Calculated properties

MgZnSe2 [Pna2_1], substitutional F on the Se site, site 4a at 0.07 0.62 0.37, in the growth that favours it most
functional: r2SCAN+rVV10 with HSE06 band edges
defect formation energy with EF halfway between the VBM and CBM: 1.30 eV